Compound; Symmetry; Method; Unit cell volume [Å³]; Number of atoms in the cell
AlTi7N2; Fm-3m; MS1; 571.4; 40